1. sodium calcium tin telluride (Na2CaSnTe4) [I-42m]: r2SCAN+rVV10 total magnetic moment 0.00 μB/formula unit
2. Co-Ni-Fe compound CoNi4Fe3 [I4/mmm]: rev-vdW-DF2 (remark: doubtful) total magnetic moment per formula unit 11.84 μB
3. Fe-Ga compound Fe8Ga [R-3]: DFT-r2SCAN magnetic moment 20.4 μB per formula unit
4. strontium copper rhodium nitride (SrCu2RhN3) [Pm]: DFT-r2SCAN (remark: the magnetic order is undecided) magnetic moment 0.19 μB per formula unit
5. WTiTlO5F [Ima2]: r2SCANh total spin moment 0.00 μB/formula unit
6. scandium iron iodide (Sc2Fe2I) [P63/mmc]: DFT-r2SCAN total magnetization 0.00 μB per formula unit
7. Co2AsP3 [P21]: DFT-r2SCAN magnetic moment per formula unit 0.00 μB
8. Ti2VO4 [C2/m]: r2SCAN+U net moment per formula unit 0.00 μB
9. fluorite-type LaH2 [Fm-3m]: revTPSS total spin moment per formula unit 0.00 μB
10. Ti-Mn-Ru compound Ti2Mn2Ru [R-3m]: r2SCAN+rVV10 (remark: doubtful; another spin order may be lower) magnetic moment per formula unit 4.51 μB
11. cesium thallium chloride (CsTl4Cl5) [Cmmm]: DFT-PBE magnetic moment 0.00 μB per formula unit
12. Cr3Ag2Se4S2Te [P3]: rev-vdW-DF2 (remark: another spin order may be lower) magnetic moment 2.00 μB/formula unit
13. hafnium niobium nitride (Hf4NbN5) [I4/m]: DFT-PBEsol total spin moment per formula unit 0.00 μB
14. hafnium titanium oxide (HfTi5O6) [P-6]: r2SCAN+U net magnetic moment 0.08 μB/formula unit
15. MgCoSi2 [Cmcm]: DFT-PBE total spin moment per formula unit 0.00 μB
16. gold selenide (AuSe2) [P21/m]: r2SCAN+rVV10 net moment per formula unit 0.00 μB